First-principles data

Compound  Symmetry  Method  Spacing between the uppermost valence band and the next one of like spin [eV]
Au1 Rb1 S2 Se1 U1  Cmcm, no. 63  r2SCAN+rVV10  0.26